Simulation summary

SrZnOS (space group P63mc); r²SCAN+rVV10; mass density 4.41 g/cc; cohesive energy (E_coh) 4.47 eV per atom
Bi5Pr4Li2Cs4 (space group P-3m1, no. 164); r2SCAN; mass density 5.07 g/cc; energy relative to competing phases 15 meV/atom; electronic density of states at the Fermi level N(EF) 0.30 per eV per atom
NbHfLuO6 (space group Pc, no. 7); r2SCAN; mass density 8.56 g/cc; energy relative to competing phases 38 meV/atom; cohesive energy (E_coh) 7.31 eV per atom
cubic RuTe2; r2SCAN; mass density 8.85 g/cc; energy relative to competing phases 11 meV/atom; cohesive energy (E_coh) 4.00 eV per atom; vs lab value: density = 9.066 g/cm³ (pyrite)
Lu3YB4O12 (space group R3m, no. 160); r2SCAN; mass density 6.61 g/cc; energy relative to competing phases 231 meV/atom; cohesive energy (E_coh) 6.91 eV per atom
TaSi2 (space group I4/mmm, no. 139); PBE; mass density 8.89 g/cc; energy relative to competing phases 72 meV/atom; cohesive energy (E_coh) 6.16 eV per atom; electronic density of states at the Fermi level N(EF) 0.28 per eV per atom; vs lab value: TaSi2 (C40, P6222): density = 9.1 g/cm³
Cu2Li2O3 (space group C2/c, no. 15); r2SCAN; mass density 4.90 g/cc; energy relative to competing phases 90 meV/atom; cohesive energy (E_coh) 4.02 eV per atom
Hf4ScN5 (space group C2/m, no. 12); r2SCAN; mass density 11.95 g/cc; cohesive energy (E_coh) 7.32 eV per atom; electronic density of states at the Fermi level N(EF) 0.27 per eV per atom